First-principles data

Within r²SCAN, Ba$_2$F$_2$Se$_3$V [#62] is found to have a Ba 5p orbital occupancy per atom of 6.0, a mean energy of the filled barium 5p states measured from the valence band edge of -12.29 eV, a V 3d orbital occupancy per atom of 3.6, a mean energy of the filled vanadium 3d states measured from the valence band edge of -2.01 eV, a Se 4p orbital occupancy per atom of 4.8 and a mean energy of the filled selenium 4p states measured from the valence band edge of -2.14 eV.
Within r²SCAN, AsIrSe [#198] is found to have a Se 4p orbital occupancy per atom of 4.2 and a mean energy of the filled selenium 4p states measured from the valence band edge of -3.92 eV.